Crystal, Symmetry, Theory, Isochoric heat capacity CV at T = 50 K [J/(mol K)], Isochoric heat capacity CV at T = 100 K [J/(mol K)], Isochoric heat capacity CV at T = 200 K [J/(mol K)], Isochoric heat capacity CV at T = 298 K [J/(mol K)], Isochoric heat capacity CV at T = 600 K [J/(mol K)], Isochoric heat capacity CV at T = 1000 K [J/(mol K)]
Ca2ZnO3, Cmc21, r2SCAN, 16.8, 51.6, 101.4, 123.6, 142.2, 147.0
Zn2Sc, P6_3/mmc, r2SCAN, 21.9, 51.0, 67.5, 71.4, 73.8, 74.4